Compound, Symmetry, Case, Functional, Remark, Result
ThOTe, "P4/nmm, tetragonal", -, DFT-r2SCAN, -, abs(CQ) for O 0.101 MHz; highest pure quadrupole resonance frequency of oxygen 0.030 MHz; Vzz(Te) -4.34 ×10²¹ V/m²; tellurium electric field gradient (EFG) asymmetry parameter 0.00
Ag2InAlSeS3, P1, -, derived from a search for surface states (r2SCAN), may differ on a face or cut of like energy, bulk bandgap retention at the surface with a semilocal functional 100 %
AlCuBrCl₃, "P1, triclinic", -, r2SCAN+rVV10, -, energy above the convex hull 37 meV atom⁻¹; crystal binding energy relative to isolated atoms 3.53 eV atom⁻¹; density 3.12 g cm⁻³
InRu₃Ta₂, "P4/mmm, tetragonal", -, DFT-HSE06, -, lowest Γ-point phonon frequency excluding acoustic modes (imaginary reported as negative) 86.85 cm⁻¹
Be2O(CN2), P-4m2, -, DFT-HSE06, -, calculated Eg^dir 5.25 eV
AlFeCr₂, "Pmmm, orthorhombic", under biaxial strain of +2.4% in the (001) plane, PET-OMat-S (machine-learned potential), -, lowest Γ-point phonon frequency excluding acoustic modes (imaginary reported as negative) 140.4 cm⁻¹
FrGaH3, C2/m, -, DFT-HSE06, -, calculated band gap 3.76 eV
MnSeO₃, "P2₁/c, monoclinic", "(001) facet, top layer MnO, then O, from the bulk band edges", DFT-HSE06, -, E_vac − E_CBM 1.79 eV
SrCa₃C₄O₁₂, "R32, rhombohedral", -, r2SCAN shifted to the HSE06 gap, -, n(E ⊥ c) at 589 nm 1.67; refractive index n in the crystallographic c direction at λ = 589 nm 1.51
InMg₂Ca, "F-43m, cubic", -, DFT-r2SCAN, -, real permittivity ε′ at 633 nm -11; ε″(633 nm) 26
NpUK₂S₆, "P2₁/c, monoclinic", -, r2SCAN+rVV10, -, energy above the convex hull 64 meV atom⁻¹; crystal binding energy relative to isolated atoms 4.68 eV atom⁻¹; density 4.65 g cm⁻³; energy of formation including the spin-orbit interaction -1.577 eV atom⁻¹
GaNa₅Ge₂, "P2₁/m, monoclinic", -, r2SCAN + spin-orbit coupling, "The undoped crystal's own electrons and holes change the coefficient by 10 μV/K or more up to 10¹⁹ per cm³ at 600 K and up to 10²⁰ at 900 K, and the second set's often at heavier doping and lower temperature too. Those values, of which some even have their sign reversed, hang on the gap, and on giving electrons and holes the same relaxation time. r2SCAN usually makes a gap too narrow. HSE06 gives these bands a gap of 0.38 eV", "σ/τ (no doping, third principal direction, T = 300 K) 0.00053 ×10¹⁸ per Ω m s; σ/τ (no doping, third principal direction, T = 600 K) 0.083 ×10¹⁸ per Ω m s; σ/τ (no doping, third principal direction, T = 900 K) 0.56 ×10¹⁸ per Ω m s"